formula, symmetry, method, result
V5Ru2Rh, "I4/mmm, tetragonal", r²SCAN, electric field gradient Vzz at Ru -8.73 ×10²¹ V/m²; asymmetry parameter of the electric field gradient at Ru 0.45; magnitude of the Ru quadrupole coupling constant 97.1 MHz; highest Ru NQR frequency 28.1 MHz; electric field gradient Vzz at Rh -6.84 ×10²¹ V/m²; asymmetry parameter of the electric field gradient at Rh 0.00
zinc indium selenide, "P-42m, tetragonal", PET-OMAD-S (machine-learned potential), K0 38 GPa